DFT results

Formula  Space group  Method  Remark  Result
RbCa4P2As  No. 123  AM05  -  unit cell volume 272.2 Å³; number of atoms in the cell 8
Zn4ZrSb2As2  No. 123  PBEsol  -  unit cell volume (Z = 1) 196.3 Å³
Pd2TiO6  Cmmm  r2SCANh  -  unit cell volume 374.8 Å³; number of formula units Z 4
NbCoGe  No. 186  r2SCAN  -  unit cell volume (6 atoms) 86.91 Å³
fct FePt  -  PBEsol  -  unit cell volume (Z = 1) 26.97 Å³
Ni2VP2O9  No. 108  PBE+U  -  unit cell volume (Z = 4) 724.1 Å³
YScGa6  No. 123  r2SCAN  -  unit cell volume 144.2 Å³; number of formula units Z 1
BaZnPb  No. 194  r2SCAN  -  unit cell volume (Z = 2) 198.1 Å³; volume per atom 33.02 Å³
CrMnBi2  No. 164  PBE  -  unit cell volume 94.28 Å³; number of formula units Z 1
dhcp Pd  P63/mmc  AM05  -  unit cell volume 58.02 Å³; number of atoms in the cell 4; volume per atom 14.50 Å³
ilmenite NaSbO3  -  r2SCAN  -  unit cell volume (hexagonal axes) 387.2 Å³; number of atoms in the cell 30
orthorhombic PtSi  Pnma  LDA  -  unit cell volume (8 atoms) 118.1 Å³; volume per atom 14.76 Å³
BaHgAsF  No. 129  LDA  -  unit cell volume (Z = 2) 174.3 Å³
ZrRu3Ga2  No. 164  r2SCAN  -  unit cell volume 88.20 Å³; number of atoms in the cell 6
NaLaTc2O6  Pmn21  r2SCAN+rVV10  -  unit cell volume 236.4 Å³; number of formula units Z 2
HgTi3  No. 221  LDA  -  unit cell volume 65.78 Å³; number of formula units Z 1
InSn  No. 123  optB88-vdW  -  unit cell volume (2 atoms) 58.57 Å³
Sc2Co2N3Cl3  No. 187  SevenNet-l3i5 (machine-learned potential)  not the ground state  unit cell volume (10 atoms) 157.6 Å³
Ca4HfN4  No. 2  r2SCAN  -  unit cell volume (Z = 2) 303.4 Å³
In2S2Se  R-3m  vdW-DF-cx  -  unit cell volume (hexagonal axes) 348.7 Å³; number of atoms in the cell 15
Li2NbBiO6  R-3  PBE  -  unit cell volume (hexagonal axes, 30 atoms) 347.9 Å³
HT-TiPtGe  -  r2SCAN  -  unit cell volume 187.1 Å³; number of formula units Z 4; volume per atom 15.59 Å³
Pd4Au3Hg  Im-3m  r2SCAN  -  unit cell volume (16 atoms) 265.0 Å³
pseudocubic Si3P4  No. 215  LDA  -  unit cell volume 125.3 Å³; number of atoms in the cell 7